Simulation summary

Q: What does r2SCAN+U give for the potassium sodium nickel oxide KNaNi2O4 in P21/c, No. 14 (remark: without scattering by spins)?
A: The lattice thermal conductivity along a at 300 K by the Boltzmann equation in r2SCAN+U is 5.19 W/(m K), the lattice thermal conductivity along b at 300 K by the Boltzmann equation in r2SCAN+U is 9.31 W/(m K), the lattice thermal conductivity along c at 300 K by the Boltzmann equation in r2SCAN+U is 11.39 W/(m K), the lattice thermal conductivity in its best direction at 300 K by the Boltzmann equation in r2SCAN+U is 11.40 W/(m K) and the mean lattice thermal conductivity with one isotope of each element at 300 K by the Boltzmann equation in r2SCAN+U is 8.59 W/(m K).

Task: estimate the r2SCAN+U result for O24P6V4Zn in P-1, No. 2 (remark: without scattering by spins).
Answer: lattice thermal conductivity along a at 300 K by the Boltzmann equation in r2SCAN+U 2.74 W/(m K), lattice thermal conductivity along b at 300 K by the Boltzmann equation in r2SCAN+U 2.27 W/(m K), lattice thermal conductivity along c at 300 K by the Boltzmann equation in r2SCAN+U 2.75 W/(m K), lattice thermal conductivity in its best direction at 300 K by the Boltzmann equation in r2SCAN+U 3.07 W/(m K) and mean lattice thermal conductivity with one isotope of each element at 300 K by the Boltzmann equation in r2SCAN+U 2.67 W/(m K)

Task: estimate the r2SCAN+U result for ZnCoAl4O8 in F-43m (remark: without scattering by spins).
Answer: lattice thermal conductivity along a at 300 K by the Boltzmann equation in r2SCAN+U 28.99 W/(m K), lattice thermal conductivity along b at 300 K by the Boltzmann equation in r2SCAN+U 28.99 W/(m K), lattice thermal conductivity along c at 300 K by the Boltzmann equation in r2SCAN+U 28.99 W/(m K), lattice thermal conductivity in its best direction at 300 K by the Boltzmann equation in r2SCAN+U 28.99 W/(m K) and mean lattice thermal conductivity with one isotope of each element at 300 K by the Boltzmann equation in r2SCAN+U 29.65 W/(m K)

Q: What does r2SCAN+U give for the yttrium nickel zirconium oxide Y4Ni3ZrO14 in Pmna, No. 53?
A: The lattice thermal conductivity along a at 300 K by the Boltzmann equation in r2SCAN+U is 4.03 W/(m K), the lattice thermal conductivity along b at 300 K by the Boltzmann equation in r2SCAN+U is 3.12 W/(m K), the lattice thermal conductivity along c at 300 K by the Boltzmann equation in r2SCAN+U is 4.04 W/(m K), the lattice thermal conductivity in its best direction at 300 K by the Boltzmann equation in r2SCAN+U is 4.04 W/(m K), the free path beyond which half of the heat is carried at 300 K by the Boltzmann equation in r2SCAN+U is 68.3 nm and the mean lattice thermal conductivity with one isotope of each element at 300 K by the Boltzmann equation in r2SCAN+U is 3.75 W/(m K).

Q: What does r2SCAN+U give for the titanium vanadium oxide TiV3O8 in P1, No. 1 (remark: without scattering by spins)?
A: The lattice thermal conductivity along a at 300 K by the Boltzmann equation in r2SCAN+U is 8.15 W/(m K), the lattice thermal conductivity along b at 300 K by the Boltzmann equation in r2SCAN+U is 6.74 W/(m K), the lattice thermal conductivity along c at 300 K by the Boltzmann equation in r2SCAN+U is 6.26 W/(m K), the lattice thermal conductivity in its best direction at 300 K by the Boltzmann equation in r2SCAN+U is 8.21 W/(m K) and the mean lattice thermal conductivity with one isotope of each element at 300 K by the Boltzmann equation in r2SCAN+U is 7.07 W/(m K).

Q: What does r2SCAN+U give for karrooite (MgO5Ti2) in Cmcm, No. 63?
A: The lattice thermal conductivity along a at 300 K by the Boltzmann equation in r2SCAN+U is 11.70 W/(m K), the lattice thermal conductivity along b at 300 K by the Boltzmann equation in r2SCAN+U is 10.22 W/(m K), the lattice thermal conductivity along c at 300 K by the Boltzmann equation in r2SCAN+U is 10.77 W/(m K), the lattice thermal conductivity in its best direction at 300 K by the Boltzmann equation in r2SCAN+U is 11.70 W/(m K), the free path beyond which half of the heat is carried at 300 K by the Boltzmann equation in r2SCAN+U is 69.7 nm and the mean lattice thermal conductivity with one isotope of each element at 300 K by the Boltzmann equation in r2SCAN+U is 10.95 W/(m K).

Task: estimate the r2SCAN+U result for O9P2Sr2V in Cc, No. 9 (remark: without scattering by spins).
Answer: lattice thermal conductivity along a at 300 K by the Boltzmann equation in r2SCAN+U 2.15 W/(m K), lattice thermal conductivity along b at 300 K by the Boltzmann equation in r2SCAN+U 1.70 W/(m K), lattice thermal conductivity along c at 300 K by the Boltzmann equation in r2SCAN+U 2.09 W/(m K), lattice thermal conductivity in its best direction at 300 K by the Boltzmann equation in r2SCAN+U 2.21 W/(m K) and mean lattice thermal conductivity with one isotope of each element at 300 K by the Boltzmann equation in r2SCAN+U 1.92 W/(m K)